Simulation summary

Compound & Space group & Theory & HSE06 bulk modulus [GPa] & G_HSE06 [GPa] & E (HSE06) [GPa] \\
\hline
Zn₃Si₇P₆ & #217 & HSE06 & 92 & 59 & 146 \\
KMnBr₃ & #62 & HSE06 & 18 & 10 & 24 \\